First-principles data

compound; space group; system; functional; result
orthorhombic HgAgPO4; Fdd2, no. 43; N replacing O; the study of a defect (r²SCAN, against HSE06's band edges, with one trapped carrier's self-interaction removed); E_f(defect) at E_F = (E_V + E_C)/2 for the most favorable chemical potentials 3.84 eV
monoclinic MoY2O6; -; N in an interstitial position; the study of a defect (r²SCAN, against HSE06's band edges); "E_f(defect) at E_F = (E_V + E_C)/2 for the most favorable chemical potentials 4.65 eV; interstitial formation energy at mid-gap (elemental reference) 3.62 eV"
orthorhombic gallium niobium oxide (GaNb3O9); Pmc21, no. 26; Zn in an interstitial position; the study of a defect (r²SCAN, against HSE06's band edges, with one trapped carrier's self-interaction removed); "E_f(defect) at E_F = (E_V + E_C)/2 for the most favorable chemical potentials -2.48 eV; interstitial formation energy at mid-gap (elemental reference) -2.91 eV"